{"compound": "RaNiS₂", "space_group": "No. 63", "method": "r2SCAN+rVV10", "lattice thermal conductivity along the least conductive direction at 300 K (dispersion-corrected r2SCAN) [W/(m·K)]": 2.55, "⟨Γ/ω⟩ (phonon BTE, r2SCAN, 300 K) [%]": 2.0, "ratio of the largest to the smallest principal lattice thermal conductivity at 300 K in r2SCAN with van der Waals interactions": 1.4, "phonon mean free path at 50% cumulative lattice thermal conductivity at 300 K (BTE, r2SCAN) [nm]": 22.9, "direction-averaged phonon thermal conductivity of the isotopically pure crystal at 300 K from the Boltzmann transport equation with r2SCAN [W/(m·K)]": 2.96, "max. principal κL (300 K, BTE, r2SCAN) [W/(m·K)]": 3.57}